{"formula": "CaScAl3O7", "sg": "P-1", "xc": "a calculation of effective masses (r2SCAN on HSE06's structure, without spin-orbit coupling)", "smallest principal value of the conduction-band effective mass tensor [m_0]": 0.46, "maximum directional electron effective mass [m_0]": 0.55, "electron density-of-states effective mass [m_0]": 0.50, "CB to CB+1 separation ΔE at the CBM k-point [eV]": 0.91, "smallest splitting between the lowest and next conduction bands near the conduction band minimum [eV]": 0.78, "energy of the lowest opposite-spin conduction state above the conduction band minimum [eV]": 0.00}
{"formula": "LaKSiS4", "sg": "P21/m", "case": "S vacancy, crystallographic site 4f, (x, y, z) = (0.5, 0.0, 0.23)", "xc": "DD-RSH-CAM", "remark": "further charges may be stable; The perfect crystal gains by a distortion that a defect or a carrier set off in another calculation, so it is probably unstable at 0 K, and these numbers are for the undistorted form", "(0/2+) thermodynamic transition level above the valence band edge [eV]": 2.31, "(0/2+) thermodynamic transition level below the conduction band edge [eV]": 2.01}
{"formula": "LuH2Br", "sg": "R-3m", "xc": "r2SCAN+rVV10", "valence-band separation E_v1 − E_v2 [eV]": 1.77}
{"formula": "Co3Ni3Te8", "sg": "R-3m", "xc": "r2SCAN", "per-atom electron population of the occupied Te(5p) states": 4.2, "E_F-referenced center of mass of the occupied Te 5p partial DOS [eV]": -3.78}
{"formula": "La4N2Se2S", "sg": "C2/m", "xc": "HSE06 + spin-orbit coupling", "intrinsic σ/τ along the most conductive axis at 900 K [×10¹⁸ per Ω m s]": 0.00049, "undoped electrical conductivity over relaxation time along the second principal axis at 900 K [×10¹⁸ per Ω m s]": 0.00030, "intrinsic conductivity per relaxation time σ/τ at 900 K along the least conductive axis [×10¹⁸ per Ω m s]": 0.00021}
{"formula": "PtRh3La2Ge4", "sg": "P-4m2", "xc": "r2SCAN", "hyperbolic bandwidth [eV]": 0.00, "average interband ε₂ between 800 and 2500 nm": 40}
{"formula": "ZnCu2CdBa", "sg": "I-4m2", "case": "constrained to the BaCdAu2Zn lattice", "xc": "r2SCAN", "DOS within ~0.2 eV of E_F [states/eV per atom]": 0.453}
{"formula": "FeFr2S2", "sg": "Ibam", "xc": "r2SCAN+rVV10", "per-atom electron population of the occupied Fe(3d) states": 6.4, "band center ε_3d − E_VBM of occupied Fe states [eV]": -3.04, "per-atom electron population of the occupied S(3p) states": 5.2, "band center ε_3p − E_VBM of occupied S states [eV]": -2.91}